[DFT (r2SCAN)] Sn10Y11 (I4/mmm), point defect V_Sn^{0}, 8h site at (0.37, 0.37, 0), Sn-rich conditions: defect formation energy = 0.87 eV
[DFT (r2SCAN)] Ca3EuPt2Si6 (P6/mmm): field gradient Vzz (Ca) = 1.55 ×10²¹ V/m², field gradient's asymmetry (Ca) = 0.43, quadrupole coupling size (Ca) = 1.52 MHz, highest NQR line (Ca) = 0.321 MHz, field gradient's asymmetry (Eu) = 0.00